DFT-HSE06 run on AgAuK2Te2 (P-6m2, No. 187) finished: conventional cell volume = 193.4 Å³, number of formula units Z = 1
MACE-MPA-0+D3(BJ) (machine-learned potential) run on ordered In0.25Ga0.75Te0.25Se0.75 (P3m1, No. 156) finished: volume of the unit cell (8 atoms) = 216.2 Å³, volume per atom = 27.02 Å³
MACE-MPA-0 (machine-learned potential) run on GeIn (I-4m2, No. 119) finished: unit cell volume (4 atoms) = 93.35 Å³, volume per atom = 23.34 Å³
DFT-PBEsol run on Cu2Se4Si (I-42m, No. 121) finished: unit cell volume (Z = 2) = 296.4 Å³
DFT-PBE run on BiGeSbTe4 (P2/m, No. 10) finished: cell volume V = 439.4 Å³, number of formula units Z = 2, volume per atom = 31.38 Å³
DFT-r2SCAN run on NiPtSi2V2 (Pmn21, No. 31) finished: conventional cell volume = 160.7 Å³, number of formula units Z = 2
DFT-r2SCAN run on Ca2MgNi2 (Immm) finished: conventional cell volume = 209.0 Å³, number of atoms in the cell = 10
PET-OMat-S (machine-learned potential) run on MnNiF4 (Cmmm) finished: unit-cell volume (12 atoms) = 151.5 Å³